Simulation summary

Na4Ba3SrTi4Ta4O24 (R3m, No. 160) was studied in at 0 K, r2SCAN+rVV10, where its largest linear electro-optic coefficient at constant strain equals 103.63 pm/V, its maximum clamped electro-optic figure of merit n³r equals 1211.6 pm/V and its maximum ratio of clamped n³r to the dielectric constant in the field direction equals 6.47 pm/V.